First-principles data

Formula & Symmetry & Theory & Remark & Result \\
\hline
Ni3Sb & Pm-3m & DFT-r2SCAN & - & volume of the unit cell 50.37 Å³; number of formula units Z 1 \\
HfTaC$_2$ & R-3m, no. 166 & DFT (LDA) & - & volume of the unit cell (hexagonal axes) 136.2 Å³; number of formula units Z 3 \\
Ba$_2$MnBi$_2$ & Ibam, no. 72 & r2SCAN+rVV10 & - & volume of the unit cell 756.2 Å³; number of formula units Z 4 \\
LuSbTe & P4/nmm, no. 129 & r2SCAN+rVV10 & - & volume of the unit cell (6 atoms) 160.3 Å³ \\
LiNbO3-type MgTiO$_3$ & R3c, no. 161 & DFT-r2SCAN & - & volume of the unit cell (hexagonal axes) 305.3 Å³; number of atoms in the cell 30 \\
Ta3N2S & P63/mmc & DFT-r2SCAN & - & volume of the unit cell (12 atoms) 146.4 Å³ \\
delafossite InCuO$_2$ & R-3m, no. 166 & DFT-PBEsol & - & volume of the unit cell (hexagonal axes) 164.2 Å³; number of formula units Z 3 \\
PbCuOS & Pmmm, no. 47 & DFT-PBE & - & volume of the unit cell 73.27 Å³; number of atoms in the cell 4 \\
GdCo$_2$B$_2$C & I4/mmm, no. 139 & DFT-r2SCAN & - & volume of the unit cell 130.6 Å³; number of formula units Z 2; volume per atom 10.88 Å³ \\
SnGeSiO6 & P2 & SevenNet-l3i5 (machine-learned potential) & - & volume of the unit cell (9 atoms) 158.6 Å³ \\
NaLi$_2$BiI$_6$ & R3, no. 146 & DFT-PBEsol & - & volume of the unit cell (hexagonal axes) 1031 Å³; number of atoms in the cell 30 \\
FeNiTlS$_2$ & I-4m2, no. 119 & PET-OMat-S (machine-learned potential) & not the ground state & volume of the unit cell 186.0 Å³; number of atoms in the cell 10 \\